{"formula": "CrW₅Os₂S₈", "sg": "P1", "xc": "DFT (PBEsol)", "unit cell volume (Z = 1) [Å³]": 244.5}
{"formula": "B2 TiFe", "xc": "DFT (PBE)", "unit cell volume (2 atoms) [Å³]": 25.67, "volume per atom [Å³]": 12.84}
{"formula": "ordered W₀.₅Mo₀.₅Se₀.₅S₁.₅", "sg": "P3m1", "xc": "rev-vdW-DF2", "unit cell volume (6 atoms) [Å³]": 111.2, "volume per atom [Å³]": 18.54}
{"formula": "V₆AlSn", "sg": "Amm2", "xc": "TM", "volume of the conventional unit cell [Å³]": 229.9, "number of atoms in the cell": 16}
{"formula": "ordered Sn₀.₅Ge₀.₅Se₂", "sg": "P2/m", "xc": "PBE+D3(BJ)", "unit cell volume (6 atoms) [Å³]": 142.4}
{"formula": "Ca₂Mg₃ZnIn", "sg": "P-1", "xc": "PET-MAD-S 1.6 (machine-learned potential)", "unit-cell volume (14 atoms) [Å³]": 360.4}
{"formula": "B8N7P", "sg": "Pm", "xc": "PET-MAD-S 1.6 (machine-learned potential)", "unit cell volume (16 atoms) [Å³]": 104.9}
{"formula": "Al₂Te₂S", "sg": "C2", "xc": "r2SCAN+rVV10", "volume of the unit cell (20 atoms) [Å³]": 613.4}
{"formula": "WCoCu₄", "sg": "F-43m", "xc": "hybrid DFT (HSE06)", "volume of the conventional unit cell [Å³]": 299.8, "number of atoms in the cell": 24}
{"formula": "Bi2O3", "sg": "C2/c", "xc": "DFT (r2SCAN)", "unit cell volume [Å³]": 318.0, "number of atoms in the cell": 20}
{"formula": "MgZrTe₂", "sg": "P6₃/mmc", "xc": "optB88-vdW", "volume of the conventional unit cell (8 atoms) [Å³]": 207.7}
{"formula": "MgZn₂O₃", "sg": "P2₁/c", "xc": "DFT (r2SCAN)", "unit-cell volume (Z = 4) [Å³]": 296.6, "volume per atom [Å³]": 12.36}
{"formula": "Hf3Pt2", "sg": "C2/m", "xc": "DFT (PBEsol)", "volume of the unit cell (Z = 2) [Å³]": 204.9}
{"formula": "MnP-type NiSi", "sg": "Pnma", "xc": "PET-OMat-S (machine-learned potential)", "volume of the unit cell [Å³]": 96.96, "number of formula units Z": 4}
{"formula": "SmZrF₇", "sg": "P2₁", "xc": "DFT (r2SCAN)", "conventional cell volume (18 atoms) [Å³]": 291.1}
{"formula": "MgFe₃Al₂Si₂N₈", "sg": "P-4", "xc": "DFT (r2SCAN)", "volume of the conventional unit cell (16 atoms) [Å³]": 170.2}
{"formula": "TiV₃In₂", "sg": "Amm2", "xc": "DFT (r2SCAN)", "cell volume (Z = 2) [Å³]": 197.4, "volume per atom [Å³]": 16.45}
{"formula": "AgGa₇Al₃", "sg": "P3m1", "xc": "DFT (r2SCAN)", "volume of the conventional unit cell (Z = 1) [Å³]": 197.2}
{"formula": "Pb₃Ge₂Si", "sg": "P3m1", "xc": "DFT (PBE)", "unit-cell volume (Z = 1) [Å³]": 195.7, "volume per atom [Å³]": 32.62}
{"formula": "Y₄Au₂InGa", "sg": "R-3m", "xc": "PET-OMat-S (machine-learned potential)", "unit cell volume (hexagonal axes) [Å³]": 584.6, "number of formula units Z": 3, "volume per atom [Å³]": 24.36}
{"formula": "LiAlSi₂N₄", "sg": "I-4", "xc": "DFT (r2SCAN)", "cell volume (16 atoms) [Å³]": 153.8}
{"formula": "InGeS3", "sg": "P-31m", "xc": "vdW-DF3-opt2", "cell volume V (Z = 2) [Å³]": 224.3, "volume per atom [Å³]": 22.43}
{"formula": "Ta₉C₁₀", "sg": "P-1", "xc": "DFT (r2SCAN)", "unit cell volume (19 atoms) [Å³]": 219.6}
{"formula": "Bi₃Sb₂S", "sg": "P-3m1", "xc": "DFT (r2SCAN)", "volume of the conventional unit cell (Z = 1) [Å³]": 178.7}